{"formula": "Pb1 Pt3 Se5", "sg": "#157", "xc": "r2SCAN", "unit cell volume (Z = 1) [Å³]": 197.3}
{"formula": "Al2 As3 Ga2 Sb1", "sg": "#115", "xc": "rev-vdW-DF2", "volume of the unit cell [Å³]": 201.8, "number of atoms in the cell": 8}
{"formula": "Ca3 Ga5 Zn6", "sg": "#44", "xc": "r2SCAN", "cell volume V [Å³]": 516.6, "number of atoms in the cell": 28, "volume per atom [Å³]": 18.45}
{"formula": "Fe1 Nb3 Ru2 Ti6", "sg": "#65", "xc": "HSE06", "unit-cell volume [Å³]": 375.6, "number of atoms in the cell": 24, "volume per atom [Å³]": 15.65}
{"formula": "Ba1 S3 Sn1", "sg": "#62", "xc": "r2SCAN", "unit cell volume (Z = 4) [Å³]": 497.8}
{"formula": "As1 P1 Y2", "sg": "#123", "xc": "PBEsol", "unit cell volume [Å³]": 91.50, "number of formula units Z": 1, "volume per atom [Å³]": 22.87}
{"formula": "zinc-blende SiGe", "sg": "F-43m", "xc": "GFN1-xTB (tight binding)", "unit-cell volume [Å³]": 185.2, "number of atoms in the cell": 8}
{"formula": "Cl1 Ho1 O4 Sb2", "sg": "#123", "xc": "MACE-MPA-0 (machine-learned potential)", "volume of the unit cell [Å³]": 124.1, "number of atoms in the cell": 8}
{"formula": "Mg2AsBr", "sg": "R-3m", "xc": "PBE+D3", "cell volume (hexagonal axes) [Å³]": 275.1, "number of atoms in the cell": 12}
{"formula": "Au2 Ge1 S3", "sg": "#36", "xc": "r2SCAN+rVV10", "unit-cell volume [Å³]": 553.0, "number of atoms in the cell": 24}
{"formula": "tantalum disulphide", "sg": "#187", "xc": "r2SCAN+D3(BJ)", "volume of the unit cell (12 atoms) [Å³]": 232.5}
{"formula": "Co1 Cu1 Ge2", "sg": "#31", "xc": "PET-OMat-S (machine-learned potential)", "volume of the conventional unit cell (Z = 2) [Å³]": 113.0}
{"formula": "In1 N3 Sc1 Y1", "sg": "#107", "xc": "PBEsol", "volume of the conventional unit cell (12 atoms) [Å³]": 153.3, "volume per atom [Å³]": 12.77}
{"formula": "Cs2 Li1 Sb1", "sg": "#216", "xc": "PBEsol", "cell volume [Å³]": 587.3, "number of formula units Z": 4}
{"formula": "Cu2 Hg1 O4", "sg": "#88", "xc": "PBE", "conventional cell volume [Å³]": 325.1, "number of formula units Z": 4}
{"formula": "Ag1 Ga5 Ru4", "sg": "#123", "xc": "r2SCAN", "volume of the conventional unit cell (Z = 1) [Å³]": 140.6, "volume per atom [Å³]": 14.06}